With DFT-PBEsol, we obtain for FrRb2Ag3Bi2 (R-3m) (remark: doubtful) an average electronic part of the relative permittivity of 9.607 and a long-wavelength index of refraction (isotropic average) of 3.099. With DFT-PBEsol, we obtain for MgThN2 (Pmmn) (remark: doubtful) an average electronic part of the relative permittivity of 7.625 and a long-wavelength index of refraction (isotropic average) of 2.761. Calculations on Bi3SbNb4O16 (P1) with DFT-r2SCAN yield an average electronic part of the relative permittivity of 5.578 and a long-wavelength index of refraction (isotropic average) of 2.362. Calculations on In2AsPSe6Te2 (P1) with DFT-PBEsol (remark: doubtful) yield an average electronic part of the relative permittivity of 12.18 and a long-wavelength index of refraction (isotropic average) of 3.490. Calculations on Cd4S2SeTe (Cm) with DFT-r2SCAN (remark: doubtful) yield an average electronic part of the relative permittivity of 6.267 and a long-wavelength index of refraction (isotropic average) of 2.503. Calculations on Zn3SeTe2 (P6_3mc) with DFT-PBEsol (remark: doubtful) yield an average electronic part of the relative permittivity of 8.607 and a long-wavelength index of refraction (isotropic average) of 2.934. With DFT-PBEsol, we obtain for GaB4As2P2Sb (P1) an average electronic part of the relative permittivity of 11.41 and a long-wavelength index of refraction (isotropic average) of 3.377. Calculations on Mg2Hf3GeO10 (Cm) with DFT-r2SCAN yield an average electronic part of the relative permittivity of 3.587 and a long-wavelength index of refraction (isotropic average) of 1.894. With DFT (LDA), we obtain for BaCaY4O8 (F-43m) an average electronic part of the relative permittivity of 3.876, a long-wavelength index of refraction (isotropic average) of 1.969 and a Δn (n_e − n_o) of 0.000. With SOGGA, we obtain for BaO4Br2 (Ccce) an average electronic part of the relative permittivity of 3.438 and a long-wavelength index of refraction (isotropic average) of 1.854. Calculations on Al4PAs3 (Amm2) with DFT-PBEsol (remark: doubtful) yield an average electronic part of the relative permittivity of 9.220 and a long-wavelength index of refraction (isotropic average) of 3.037. Calculations on CaHAs (Pnma) with DFT-r2SCAN (remark: doubtful) yield an average electronic part of the relative permittivity of 7.180 and a long-wavelength index of refraction (isotropic average) of 2.680.